Simulation summary

[r²SCAN+U+rVV10] NiCl3 (space group P312): electron density of states mass = 11 m_e, effective density of conduction states at 300 K = 9.6e+20 per cm³, distance to the next conduction band of its spin = 0.00 eV, distance to the conduction bottom of the other spin = 0.03 eV, hole mass = 6.9 m_e, hole density of states mass = 7.6 m_e
[r²SCAN+rVV10] Rb2ScNpSe4 (space group P2/m): electron density of states mass = 1.1 m_e, effective density of conduction states at 300 K = 3e+19 per cm³, distance to the next conduction band of its spin = 0.03 eV, hole mass = 0.77 m_e, hole density of states mass = 2.7 m_e, effective density of valence states at 300 K = 1.1e+20 per cm³